DFT results

Calculations on hole-type charge carriers in BaSn(PO₄)₂ (space group C2/m, no. 12) with r²SCAN + SOC yield a thermoelectric power at room temperature and a carrier density of 1e+18 cm⁻³ of 678 uV/K, a thermoelectric power at room temperature and a carrier density of 1e+19 cm⁻³ of 480 uV/K, a thermoelectric power at room temperature and a carrier density of 1e+20 cm⁻³ of 287 uV/K and a thermoelectric power at room temperature and a carrier density of 1e+21 cm⁻³ of 116 uV/K.
With r²SCAN+rVV10, we obtain for CuZnO₂ (space group P3m1, no. 156) (-2% uniaxial strain along [1-100]) a density of states within about 0.2 eV of the Fermi energy of 0.654 states/eV per atom and a Fermi velocity averaged over the Fermi surface of 2.237 10⁵ m/s.